Simulation summary

DFT-r2SCAN run on TiV₂Cr (Immm) finished: fractional change in magnetic moment per fractional change in volume = 5.96, bulk modulus under hydrostatic loading = 96.6 GPa
r²SCAN with HSE06 band edges run on chalcopyrite GaAs₀.₅P₀.₅, Mg(Ga), in the growth regime where the defect forms most readily finished: formation energy with the Fermi level at midgap = 0.26 eV
r²SCAN+U run on Mg2VO3 (Immm) finished: dE_g/dP = 36.7 meV/GPa, theoretical derivative of the band gap with respect to ln V = -6.34 eV, theoretical direct band gap deformation potential ∂Eg,dir/∂ln V = -6.50 eV, fractional change in magnetic moment per fractional change in volume = 0.21, bulk modulus under hydrostatic loading = 173 GPa
DFT-r2SCAN run on Sc₂Cu₂In (P4/mbm) finished: total magnetic moment per atom = 0.0 μB/atom
DFT-r2SCAN run on Sr₃Pd₇Ga₂ (R-3m) finished: bare conduction-electron plasma energy Ep = 3.36 eV, smallest eigenvalue of the unscreened plasma frequency tensor = 2.67 eV, lowest plasmon energy ħω_pl = 7.97 eV, plasmonic figure of merit −ε′/ε″ at 633 nm = 0.13, solar absorptivity of the opaque material = 41 %, luminous transmittance of a 10 nm thick film = 28 %
DFT-r2SCAN run on HgUO₄ (Cmmm) finished: modulus of rigidity (G) = 26 GPa, Young's modulus E = 71 GPa
HSE06 with spin–orbit coupling run on Mg0.125Cd0.125Zn0.75O/Mg0.25Cd0.125Zn0.625O on ZnO(10−10) (remark: this method failed a lab check: barrier for holes) finished: VBO (Mg₀.₁₂₅Cd₀.₁₂₅Zn₀.₇₅O relative to Mg₀.₂₅Cd₀.₁₂₅Zn₀.₆₂₅O) = 0.173 eV
DFT-HSE06 run on H₂TeCl₆ (C2/c) finished: theoretical direct gap Eg^dir = 3.80 eV, theoretical Eg (with SOC) = 3.53 eV, theoretical minimum direct band gap with spin-orbit coupling = 3.53 eV
DFT-r2SCAN run on Ti₄Sb₂P (Pbam) finished: imaginary part of the dielectric constant due to interband transitions at 3 eV = 12, imaginary part of the dielectric constant due to interband transitions at 5 eV = 10
r²SCAN with HSE06 band edges run on bismuth orthophosphate (P2₁/m), V(Bi) finished: ε(2−/3−) − Ev = 2.13 eV, Ec − ε(2−/3−) = 3.16 eV
DFT-r2SCAN run on Ti₄Cr₂C₃As₃ (C2/c) finished: (ρλ)_max (worst transport axis) = 38.5 ×10⁻¹⁶ Ω m²
DFT-r2SCAN run on V₂WMoC₃ (Cm) finished: 11 component of the elastic stiffness tensor in Voigt notation = 508 GPa, 12 component of the elastic stiffness tensor in Voigt notation = 171 GPa, 13 component of the elastic stiffness tensor in Voigt notation = 180 GPa, 22 component of the elastic stiffness tensor in Voigt notation = 482 GPa, 23 component of the elastic stiffness tensor in Voigt notation = 100 GPa, 33 component of the elastic stiffness tensor in Voigt notation = 563 GPa